{"compound": "Sr3MgZn", "space_group": "Cmcm", "method": "r2SCAN", "reflectance (λ = 450 nm) [%]": 52, "reflectance (λ = 550 nm) [%]": 53, "reflectance (λ = 633 nm) [%]": 66, "reflectance (λ = 650 nm) [%]": 69}
{"compound": "Sn2PdSrGe", "space_group": "I4mm", "method": "r2SCAN", "reflectance (λ = 450 nm) [%]": 60, "reflectance (λ = 550 nm) [%]": 57, "reflectance (λ = 633 nm) [%]": 54, "reflectance (λ = 650 nm) [%]": 54}